CaMoO3 (calcium molybdenum oxide) (P21/c, #14); r2SCAN+U; specific heat c at T = 300 K 0.542 kJ/(kg K)
Tl3YbS3 (thallium ytterbium sulfide) (P21/m, #11); r2SCAN+rVV10; calculated band gap 0.07 eV
Ra2SrOsO6 (Fm-3m); DFT-r2SCAN; largest local moment 0.87 μB; saturation magnetic polarisation Js 0.00 T; magnitude of the spin polarization at the Fermi level 0.00 %; min(E_non-FM) − EFM -7 meV per magnetic atom
PbLa4Se3 (lead lanthanum selenide) (I4/mmm, #139); r2SCAN+rVV10; closest La–Se contact distance 3.04 angstrom; closest Pb–La contact distance 3.12 angstrom
ScSbF6 (Cc, #9); r2SCAN+rVV10; ρ_calc 3.89 g/cm^3; formation energy with respect to competing phases 15 meV atom⁻¹; cohesive energy 4.92 eV/atom
Y3IrAl3Ge2 (yttrium iridium aluminum germanide) (P-62m, #189); DFT-r2SCAN; Drude plasma frequency 2.78 eV; rms Fermi velocity ⟨v_F²⟩^(1/2) 4.94 ×10⁵ m/s; resistivity–mean free path product (ρλ) 32.4 ×10⁻¹⁶ Ω m²; min. plasma freq. 2.56 eV; maximum plasma energy ħω_p 3.18 eV; ρλ product along the best axis 22.5 ×10⁻¹⁶ Ω m²
WO3N2H4 (P3221, #154); r2SCAN+U+rVV10; formation energy from the elements -1.00 eV/atom
NaTmS2 (R-3m); DFT-r2SCAN; principal component of the electric field gradient at the sodium site -0.196 ×10²¹ V/m²; η of the EFG at Na 0.00; absolute value of the nuclear quadrupole coupling constant of sodium 0.492 MHz; highest nuclear quadrupole resonance frequency of sodium 0.246 MHz; principal component of the electric field gradient at the sulfur site -0.05 ×10²¹ V/m²; η of the EFG at S 0.00